First-principles data

We ran r²SCAN on Zr$_{8}$N$_{5}$ in R-3m (spin-orbit: if heavy) and found that its r2SCAN electron-phonon resistivity at 300 K in the lowest-resistivity direction, including any SOC correction is 43.04 μΩ cm, its r2SCAN electrical resistivity anisotropy ratio (max/min, including any SOC correction) is 1.92, its phonon contribution to the resistivity at 77 K from Ziman's formula with the r2SCAN functional and any spin-orbit coupling (SOC) correction is 5.42 μΩ cm, its r2SCAN phonon-limited temperature coefficient of resistivity α at 300 K with any correction for spin-orbit coupling is 0.414 % per K, its τ$_{Drude}$ (300 K, r2SCAN, SOC-corrected where applicable) is 7.5 fs and its unscreened free-carrier plasma energy (r2SCAN meta-GGA, any SOC correction included) is 3.57 eV.
We ran HSE on Co(OH)$_{2}$ in C2/m and found that its calculated minimum direct band gap is 4.33 eV.
When La8RuSn2 in C2/m is calculated with r²SCAN, the imaginary part of the dielectric constant due to interband transitions at 3 eV is 15 and the imaginary part of the dielectric constant due to interband transitions at 5 eV is 6.7.
We ran r²SCAN on KNa$_{3}$Zn$_{2}$Ge$_{2}$ in Pm and found that its ⟨V$_{Bader}$⟩(K) is 21.9 Å³, its ⟨V$_{Bader}$⟩(Na) is 11.7 Å³, its ⟨V$_{Bader}$⟩(Zn) is 27.0 Å³ and its ⟨V$_{Bader}$⟩(Ge) is 45.1 Å³.
When crystalline Mo3TaN4 on amorphous HfO2 with 2 O/nm² between them is calculated with r2SCAN with HSE06 band edges (remark: a learned potential made the glass; doubtful), the barrier height Φ$_{Bp}$ is 3.907 eV.
We ran r2SCAN+SOC on Y2Ti3O9 in Pnma and found that its spin splitting of the valence band is 0.00 meV, its valence-band linear Rashba/Dresselhaus spin-splitting coefficient is 0.00 eV Å, its magnitude of the conduction-band spin splitting is 0.00 meV and its spin-splitting parameter α of the conduction band is 0.00 eV Å.
We ran r2SCAN+rVV10 on the hexagonal V$_{2}$AlC (0001)/hexagonal Cr$_{2}$AlC (0001) interface, coincidence cell 2 and found that its ideal work of separation is 6.00 J m⁻², its minimum interfacial distance is 2.30 Å and its work function difference (V$_{2}$AlC minus Cr$_{2}$AlC) is 0.267 eV.
We ran r2SCAN+rVV10 shifted to the HSE06 gap on AcHI$_{2}$ in R3m and found that its optical absorption edge at 1 μm⁻¹ (direct transitions only) is 4.61 eV, its calculated energy difference ΔE (absorption onset minus band gap) is 0.23 eV, its optical absorption edge at 10 μm⁻¹ (direct transitions only) is 4.86 eV, its coefficient of direct absorption for 589 nm light is 0.00 per μm and its ideal PCE at 0.5 μm absorber thickness (direct transitions only) is 0.0 %.
When Ta$_{2}$Ru$_{2}$VN$_{5}$ in P-6m2 is calculated with GGA-PBEsol, the frequency of the lowest Γ-point optical mode (negative values denote imaginary frequencies) is -151.9 cm-1.
We ran r²SCAN on Mg$_{14}$ZnSi in Amm2 and found that its volume-specific absorption cross-section σ$_{abs}$/V of a small sphere in H₂O (400–700 nm) is 5.6 μm²/μm³ and its volume-specific absorption cross-section σ$_{abs}$/V of a small sphere in H₂O (700–1350 nm) is 1.4 μm²/μm³.
We ran r²SCAN on NaCu$_{3}$TiSe$_{4}$ in P-43m and found that its volume is 22.4 Å^3/atom.
We ran HSE on Cs$_{2}$InCrI$_{2}$Cl$_{4}$ in I4/mmm and found that its calculated band gap E$_{g}$ is 1.49 eV.
When YRuAl$_{5}$ in P4/mmm is calculated with r²SCAN, the mean Bader charge on yttrium atoms is 1.36 e, the mean Bader charge on ruthenium atoms is -4.64 e and the mean Bader charge on aluminum atoms is 0.66 e.
We ran r²SCAN on V$_{2}$Fe$_{5}$ in I4/mmm and found that its incompressibility is 156 GPa.
We ran r²SCAN on Rb$_{3}$NpO$_{4}$(OH)$_{2}$·3H$_{2}$O in C2/c and found that its mean Rb on-site force constant is 35 N/m, its mean Np on-site force constant is 896 N/m, its mean O on-site force constant is 322 N/m and its mean H on-site force constant is 244 N/m.
When Pd2Cu2Au7 in Immm is calculated with r²SCAN, the imaginary part of the dielectric constant due to interband transitions at 3 eV is 9.1 and the imaginary part of the dielectric constant due to interband transitions at 5 eV is 4.9.
When Sc$_{3}$Cu$_{4}$Zn$_{2}$ in C2/m is calculated with r²SCAN, the reflectance at a wavelength of 450 nm is 44 %, the reflectance at a wavelength of 550 nm is 54 %, the reflectance at a wavelength of 633 nm is 60 % and the reflectance at a wavelength of 650 nm is 61 %.
We ran r²SCAN on BaC2O4·H2O in C2/m and found that its ratio of bulk to shear moduli (K/G) is 2.55, its P-wave velocity V$_{P}$ is 4.46 km s⁻¹, its transverse elastic wave velocity v$_{t}$ is 2.26 km s⁻¹, its mean sound velocity v$_{m}$ is 2.53 km s⁻¹, its T$_{Debye}$ is 332 K and its minimum lattice contribution to the thermal conductivity is 0.97 W/m-K.
When Y$_{5}$In$_{2}$Ga in Pbam is calculated with r²SCAN, the electric field gradient V$_{zz}$ at In is 12.0 ×10²¹ V/m², the In quadrupolar asymmetry parameter η$_{Q}$ is 0.16, the modulus of the indium nuclear quadrupole coupling e²Qq/h is 223 MHz, the highest In NQR frequency is 37.1 MHz, the electric field gradient V$_{zz}$ at Ga is 5.28 ×10²¹ V/m² and the Ga quadrupolar asymmetry parameter η$_{Q}$ is 0.52.
We ran r²SCAN on SrGaTeO$_{6}$ in P-31c and found that its Ga 4s orbital occupancy per atom is 0.5, its occupied Ga 4s band centre relative to E$_{F}$ is -5.41 eV, its Ga 4p orbital occupancy per atom is 0.7, its occupied Ga 4p band centre relative to E$_{F}$ is -3.36 eV, its Te 5s orbital occupancy per atom is 0.7 and its occupied Te 5s band centre relative to E$_{F}$ is -8.77 eV.
When MnRuPt$_{6}$ in C2/m is calculated with r²SCAN, the Mn 3d orbital occupancy per atom is 5.5, the occupied Mn 3d band centre relative to E$_{F}$ is -2.94 eV, the Ru 4d orbital occupancy per atom is 7.1, the occupied Ru 4d band centre relative to E$_{F}$ is -3.02 eV, the Pt 5d orbital occupancy per atom is 9.0 and the occupied Pt 5d band centre relative to E$_{F}$ is -3.54 eV.
We ran r²SCAN on titanium hopping between interstitial positions in InP (4+ charge state) and found that its migration barrier for 3D percolation is 2.20 eV.
We ran r2SCAN+rVV10 on the cubic ZrO$_{2}$ (110) (distorted by relaxation)/bcc Ta (110) interface (remark: this method missed its lab check) and found that its static dielectric constant κ of the film's parent bulk crystal perpendicular to the interface is 37.8 and its electronic contribution to the film material's bulk dielectric constant along the normal is 5.33.
When Ta$_{2}$V$_{2}$CN in P-3m1 is calculated with r2SCAN+SOC, the E$_{form}$ is -0.82 eV per atom.
When Sc$_{4}$GaC$_{2}$Pb in P-6m2 is calculated with r2SCAN-L, the E$_{form}$ is -0.69 eV per atom.
When Na$_{3}$Y$_{3}$PaS$_{8}$ in R-3m is calculated with r²SCAN, the ΔE to next VB (same spin) is 2.36 eV and the energy offset to the valence-band maximum of the other spin channel is 2.34 eV.
When a Bi$_\text{Sc}$ center in scheelite-type ScVO$_{4}$ in I4$_{1}$/a (1-in-8 replacement) is calculated with HSE, the ΔE$_{sub}$ is 6.65 eV.
We ran r²SCAN on Y$_{3}$O in P6$_{3}$22 and found that its E$_{form}$ is -1.52 eV per atom.
We ran r²SCAN on AgMgF$_{6}$ in P-1 and found that its electric field gradient V$_{zz}$ at Ag is -19.1 ×10²¹ V/m², its Ag quadrupolar asymmetry parameter η$_{Q}$ is 0.03, its electric field gradient V$_{zz}$ at Mg is -1.65 ×10²¹ V/m², its Mg quadrupolar asymmetry parameter η$_{Q}$ is 0.10, its modulus of the magnesium nuclear quadrupole coupling e²Qq/h is 7.93 MHz and its highest Mg NQR frequency is 2.37 MHz.
We ran HISS on the (10-10) surface of RhIn2 in P-62m (12.8 Å film) and found that its E$_{vac}$ − E$_{F}$ is 4.11 eV.
We ran PBEsol+DMFT on NbWMoSe$_{6}$ in Cm and found that its largest persistent d-electron local moment in the paramagnet is 0.177 Bohr magnetons, its maximum instantaneous local moment of a d shell is 1.704 Bohr magnetons and its effective mass enhancement is 1.064.
When BaV$_{13}$O$_{18}$ in P1 is calculated with r2SCAN+U, the ratio of bulk to shear moduli (K/G) is 1.84, the P-wave velocity V$_{P}$ is 7.16 km s⁻¹, the transverse elastic wave velocity v$_{t}$ is 4.01 km s⁻¹, the mean sound velocity v$_{m}$ is 4.47 km s⁻¹, the T$_{Debye}$ is 602 K and the minimum lattice contribution to the thermal conductivity is 1.7 W/m-K.